cubic Sc3CdC (space group Pm-3m)
functional: r2SCAN
cell volume V: 94.70 Å³
number of formula units Z: 1